DFT results

compound, symmetry, functional, result
gillespite-type CaCrSi4O10, -, r2SCAN+U, conventional cell volume (64 atoms) 827.5 Å³
Ti3Cr3BP2, P-62m, r2SCAN, unit cell volume 110.4 Å³; number of atoms in the cell 9; volume per atom 12.27 Å³
TiNb2MoS8, Imm2, r2SCAN+D3(BJ), unit-cell volume (Z = 2) 455.3 Å³; volume per atom 18.97 Å³
Ba2BiTaO6, R-3, r2SCAN, conventional cell volume (hexagonal axes) 474.2 Å³; number of atoms in the cell 30
ZrScIr3In2, Pm, PBEsol, conventional cell volume (Z = 2) 257.3 Å³
Li2TiTeO6, R3, r2SCAN, volume of the conventional unit cell (hexagonal axes) 295.5 Å³; number of atoms in the cell 30
CSi3, R-3m, MACE-MPA-0 (machine-learned potential), volume of the unit cell (hexagonal axes) 360.2 Å³; number of formula units Z 6; volume per atom 15.01 Å³
CuPt-ordered InGaP2, R3m, GFN1-xTB (tight binding), cell volume (hexagonal axes) 289.4 Å³; number of formula units Z 3; volume per atom 24.11 Å³
AcSn3, R-3m, r2SCAN, unit-cell volume (hexagonal axes) 1075 Å³; number of atoms in the cell 36; volume per atom 29.86 Å³
FeVMoO7, R3, r2SCAN+U, unit-cell volume (hexagonal axes) 523.5 Å³; number of atoms in the cell 30; volume per atom 17.45 Å³
PdSeO4, C2/c, SevenNet-l3i5 (machine-learned potential), unit-cell volume 406.9 Å³; number of formula units Z 4; volume per atom 16.95 Å³
CdSn, Pm-3m, r2SCAN+SOC, unit cell volume (Z = 1) 50.37 Å³
Bi4Ti3O12, I-43d, r2SCAN, volume of the conventional unit cell 1257 Å³; number of formula units Z 4
Li2BiNbO6, R-3, LDA, cell volume (hexagonal axes) 326.6 Å³; number of atoms in the cell 30
SrCu2Te2, Pnma, r2SCAN, unit cell volume 492.6 Å³; number of atoms in the cell 20
LaY2InN, P4/mmm, r2SCAN, unit cell volume (Z = 1) 120.0 Å³